We ran r²SCAN on Y$_{2}$MgCu$_{2}$ (C2/c) and found that its E above hull is 50 meV/atom, its cohesive energy (E$_{coh}$) is 3.73 eV/atom, its DOS(E$_{F}$) is 0.73 per eV per atom, its bare electronic specific heat coefficient γ is 8.60 mJ/(mol K²) and its volumetric mass density is 5.09 g/cm^3. We ran r²SCAN on NbPd7 (I4/mmm) and found that its E above hull is 22 meV/atom, its cohesive energy (E$_{coh}$) is 4.68 eV/atom, its DOS(E$_{F}$) is 0.41 per eV per atom, its bare electronic specific heat coefficient γ is 7.68 mJ/(mol K²) and its volumetric mass density is 11.5 g/cm^3. We ran r²SCAN on TiCoCuGa (F-43m) and found that its E above hull is 61 meV/atom, its cohesive energy (E$_{coh}$) is 4.37 eV/atom, its DOS(E$_{F}$) is 0.39 per eV per atom, its bare electronic specific heat coefficient γ is 3.68 mJ/(mol K²) and its volumetric mass density is 7.73 g/cm^3. We ran r²SCAN on SrPd$_{4}$Sn$_{2}$ (P4$_{2}$/mnm) and found that its E above hull is 73 meV/atom, its cohesive energy (E$_{coh}$) is 4.14 eV/atom, its DOS(E$_{F}$) is 0.56 per eV per atom, its bare electronic specific heat coefficient γ is 9.31 mJ/(mol K²), its volumetric mass density is 8.85 g/cm^3 and its ΔE$_{f}$ with SOC is -0.602 eV/atom. We ran r²SCAN on Y$_{3}$Ir$_{2}$PdAl$_{3}$ (P-62m) and found that its E above hull is 48 meV/atom, its cohesive energy (E$_{coh}$) is 5.54 eV/atom, its DOS(E$_{F}$) is 0.52 per eV per atom, its bare electronic specific heat coefficient γ is 11.16 mJ/(mol K²), its volumetric mass density is 8.03 g/cm^3 and its ΔE$_{f}$ with SOC is -0.924 eV/atom. We ran r²SCAN on Y3CrC3 (Cmcm) and found that its E above hull is 0.0 meV/atom, its cohesive energy (E$_{coh}$) is 5.95 eV/atom, its DOS(E$_{F}$) is 0.32 per eV per atom, its bare electronic specific heat coefficient γ is 5.25 mJ/(mol K²) and its volumetric mass density is 5.18 g/cm^3. We ran r²SCAN on Ca$_{2}$ZnPtO$_{6}$ (P2$_{1}$/c) and found that its E above hull is 78 meV/atom, its cohesive energy (E$_{coh}$) is 4.65 eV/atom, its DOS(E$_{F}$) is 0.42 per eV per atom, its bare electronic specific heat coefficient γ is 10.0 mJ/(mol K²), its volumetric mass density is 6.26 g/cm^3 and its ΔE$_{f}$ with SOC is -1.839 eV/atom. When MgZn$_{2}$In (Amm2) is calculated with r²SCAN, the E above hull is 99 meV/atom, the cohesive energy (E$_{coh}$) is 1.79 eV/atom, the DOS(E$_{F}$) is 0.27 per eV per atom, the bare electronic specific heat coefficient γ is 2.56 mJ/(mol K²) and the volumetric mass density is 5.92 g/cm^3.